| formula | space group | theory | field gradient Vzz (Mn) [×10²¹ V/m²] | quadrupole coupling size (Mn) [MHz] | highest NQR line (Mn) [MHz] | field gradient Vzz (C) [×10²¹ V/m²] | field gradient's asymmetry (C) |
|---|---|---|---|---|---|---|---|
| triclinic Mn(CO3)(O2) | P1, No. 1 | r²SCAN+U+rVV10 | 6.01 | 47.9 | 14.3 | 2.93 | 0.40 |